Computed values

DFT (r2SCAN) predicts that MgAg$_2$Zn$_{10}$ (space group Fmmm, #69) has a hyperbolic window width of 0.00 eV and an average interband ε₂ between 800 and 2500 nm of 77.
DFT (r2SCAN) gives VRh$_4$Zn$_2$Ga (space group P4/mmm, #123) a mean net atomic charge of V from Bader analysis of 1.29 e, a mean net atomic charge of Rh from Bader analysis of -0.69 e, a mean net atomic charge of Zn from Bader analysis of 0.42 e and a mean net atomic charge of Ga from Bader analysis of 0.62 e.
DFT (r2SCAN) predicts that KRbEu$_2$O$_4$ (space group P2/m, #10) ((1+1) SL) has a V/N of 17.5 Å^3/atom.
r2SCAN+rVV10 predicts that the tetragonal CdAs$_2$ (100)/orthorhombic RuGa$_2$ (001) interface has a work of separation of 1.52 J/m2, a shortest interfacial contact distance of 2.41 angstrom and an interface dipole Δ of -0.55 eV.
DFT (r2SCAN) predicts that Cu$_2$CdO$_4$ (space group Fd$\bar{3}$m, #227) has a net spin moment of 0.57 μB/atom.
r2SCAN+rVV10 predicts that Hg$_2$GeTe$_4$ (space group I$\bar{4}$2m, #121) has a density of 6.87 g/cm^3, a ΔE vs. competing phases of 24 meV atom⁻¹ and an E$_{coh}$ per atom of 2.33 eV atom⁻¹.
DFT (r2SCAN) predicts that ZrFe$_2$GeC (space group Cmcm, #63) has a distance between the nearest iron and carbon atoms of 1.80 angstrom, a distance between the nearest iron and germanium atoms of 2.37 angstrom and a distance between the nearest zirconium and carbon atoms of 2.49 angstrom.
r2SCAN with spin–orbit coupling predicts that MgB$_9$N (space group R$\bar{3}$m, #166) has a 900 K intrinsic carrier concentration of 1.2e+15 per cm³.
DFT (r2SCAN) gives Ca3Rh4Si4 (space group I-43m) a wavelength of the dip in R(λ) of 610 nm and a reflectance at the dip of 40 %.
r2SCAN+rVV10 predicts that Hg$_2$Cd$_3$SeS$_4$ (space group I$\bar{4}$m2, #119) (remark: without LO-TO splitting) has a highest-frequency Γ mode without LO–TO splitting of 287 1/cm.
r2SCANh predicts that Zn$_{15}$Sn(CN$_2$)$_{16}$ (space group C2, #5) has a calculated band gap of 3.71 eV.
DFT (r2SCAN) predicts that Hf3TiZn2 (space group P4/mmm) has a net spin moment of 0.00 μB/atom.
rVV10 gives ordered Zr$_{0.5}$Ti$_{0.5}$Se$_2$ (space group P2/m, #10) a near-Fermi-level density of states (DOS, window half-width ≈ 0.2 eV) of 0.211 states/eV per atom.
hybrid DFT (HSE06) predicts that the neutral aluminum vacancy ($\mathrm{V_{Al}}$) in FeAlF$_6$ (space group R$\bar{3}$, #148) (periodic cell with 32 atoms) has a mean outward relaxation of the nearest neighbours around the defect of 0.257 angstrom and a displacement d$_{max}$ of the most displaced host atom of 0.258 angstrom.
DFT (r2SCAN) predicts that La$_3$InSn$_2$ (space group Pnma, #62) has a density of states at the Fermi energy including spin-orbit interaction of 0.52 per eV per atom.
DFT (r2SCAN) predicts that the 121Sb Mössbauer spectrum of La2RhPd3Sb4 (space group P-4m2) has an average isomer shift relative to InSb of 0.73 mm/s.
DFT (r2SCAN) gives Zr$_3$TaNi$_2$ (space group Fmm2, #42) a plasma frequency of 3.04 eV, an rms Fermi velocity ⟨v_F²⟩^(1/2) of 2.76 ×10⁵ m/s, an interconnect figure of merit ρλ of 15.8 ×10⁻¹⁶ Ω m², a ħω_p,min of 2.79 eV, a maximum plasma frequency of 3.25 eV and a product of resistivity and electron mean free path along the most favourable axis of 13.8 ×10⁻¹⁶ Ω m².
rVV10 predicts that GaCl (gallium monochloride) (space group Cmcm, #63) has a lowest zone-center optical phonon frequency (negative if imaginary) of 48.83 1/cm.
GFN1-xTB (tight binding) gives Al4NAs3 (space group Amm2) (+2% biaxial strain in the (010) plane) (remark: doubtful: it relaxed to a cell whose proportions differ from the given one's by over 8%) a lowest zone-center optical phonon frequency (negative if imaginary) of 29.75 1/cm.
QSGW gives NaP$_3$O$_8$ (space group C2/m, #12) (uniaxial strain ε = -2% along [001]) a calculated band gap of 9.48 eV.
a dielectric-dependent hybrid with spin–orbit coupling gives Sr$_x$Pb$_{1-x}$ZrO$_3$ (x = 0.5)/PbSnO$_3$ (substrate: PbSnO$_3$(001)) (remark: this method failed a lab check: barrier for electrons) a conduction band offset ΔE$_c$ (positive if lower in Sr$_{0.5}$Pb$_{0.5}$ZrO$_3$) of -1.512 eV.
DFT (r2SCAN) predicts that Y$_2$CSb (space group P6$_3$/mmc, #194) has a 450 nm reflectance of 47 %, a 550 nm reflectance of 52 %, a 633 nm reflectance of 48 % and a 650 nm reflectance of 49 %.
DFT (r2SCAN) gives Ca$_2$Pt$_2$In$_3$Ge (space group Cm, #8) a distance between the nearest platinum and germanium atoms of 2.62 angstrom, a distance between the nearest platinum and indium atoms of 2.74 angstrom and a distance between the nearest calcium and platinum atoms of 2.95 angstrom.
r2SCAN+rVV10 predicts that CoSn$_4$ (space group I4$_1$/acd, #142) has an E$_f$ of 0.03 eV atom⁻¹.
DFT (r2SCAN) predicts that Ca2Ag2Ga (space group Immm) has a DOS(E$_F$) of 0.40 per eV per atom.
hybrid DFT (HSE06) predicts that MgAg2ZrSe4 (space group I-4) (on the lattice of MgAg2TiSe4) has a Debye temperature from elastic constants of 138.9 K.
r2SCAN+rVV10 gives a-Zr$_{0.5}$La$_{0.38}$Si$_{0.12}$O$_{1.81}$ (remark: a learned potential made the glass) a density of 5.49 g/cm^3.
r2SCAN+rVV10 gives SrMn2Sb2 (space group P-3m1) a DOS effective mass m$_d$* of the conduction band of 2.1 m_e, an effective density of states in the conduction band at 300 K of 7.8e+19 per cm³, a gap to the next-higher conduction band in the same spin channel of 0.77 eV, a m$_h$ of 0.42 m_e, a m$_{dh}$* of 0.83 m_e and an effective density of states for holes at T = 300 K of 1.9e+19 per cm³.
r2SCAN with spin–orbit coupling gives ErNiBC (space group P4/nmm, #129) (remark: The undoped crystal's own electrons and holes change the coefficient by 10 μV/K or more up to 10²¹ per cm³ at 300 K, up to 10²¹ at 600 K and up to 10²¹ at 900 K, and the second set's often at heavier doping and lower temperature too. Those values, of which some even have their sign reversed, hang on the overlap, and on giving electrons and holes the same relaxation time. r2SCAN can close a real gap) an intrinsic a-axis thermopower at 300 K of 0 μV K⁻¹, an intrinsic a-axis thermopower at 600 K of 0 μV K⁻¹, an intrinsic a-axis thermopower at 900 K of -2 μV K⁻¹, a Seebeck tensor component S$_{cc}$ at 300 K without doping of -7 μV K⁻¹, a Seebeck tensor component S$_{cc}$ at 600 K without doping of -12 μV K⁻¹ and a Seebeck tensor component S$_{cc}$ at 900 K without doping of -16 μV K⁻¹.
r2SCAN with HSE06 band edges predicts that vanadium replacing zinc in Y$_2$ZnS$_4$ (space group Pnma, #62) (at the chemical potential limit most favorable to the defect) (remark: further charges may be stable) has a charge-state +3 formation energy (E$_F$ at the VB maximum) of -2.01 eV, a charge-state +2 formation energy (E$_F$ at the VB maximum) of -1.70 eV, a charge-state +1 formation energy (E$_F$ at the VB maximum) of -1.04 eV, a charge-state 0 formation energy (E$_F$ at the VB maximum) of 0.94 eV, a charge-state -1 formation energy (E$_F$ at the VB maximum) of 4.08 eV and a charge-state -2 formation energy (E$_F$ at the VB maximum) of 7.63 eV.
SOGGA predicts that BaCdSn (space group Cmcm) has a near-Fermi-level density of states (DOS, window half-width ≈ 0.4 eV) of 0.377 states/eV per atom.
r2SCAN shifted to the HSE06 gap predicts that NaLi$_2$CuF$_6$ (space group R3, #146) has a RI at 589 nm (polarization ⊥ c) of 1.57 and a refractive index n$_c$ at 589 nm of 1.56.